DFT results

compound	space group	method	result
IrMnTiZr	F-43m	r2SCAN	n(Ir 5d) per atom summed over filled states 7.9; centre of gravity of the occupied Ir 5d states with respect to the Fermi energy -4.01 eV
AlCuNi3Y	P2/m	r2SCAN	minimum Ni–Al interatomic distance 2.44 Å; minimum Cu–Al interatomic distance 2.48 Å; minimum Y–Ni interatomic distance 2.84 Å
orthorhombic Nd2O5Ti	-	r2SCAN	CBM effective mass 2.70 m_e
Cd3Al3SbAs2Se3	Cm	PBEsol	V/N 26.2 A^3/atom